Simulation summary

[r2SCAN] CuHfN2 (I4_1/amd): volume of the conventional unit cell = 181.3 Å³, number of atoms in the cell = 16
[r2SCAN+rVV10] Zr6Al6C9Sb2 (R-3m): volume of the conventional unit cell (hexagonal axes, Z = 3) = 978.4 Å³
[r2SCAN] PbSnF6 (R-3): volume of the conventional unit cell (hexagonal axes) = 323.3 Å³, number of atoms in the cell = 24
[r2SCAN] Fe6CoSi (P4/mmm): volume of the conventional unit cell (Z = 1) = 91.28 Å³, volume per atom = 11.41 Å³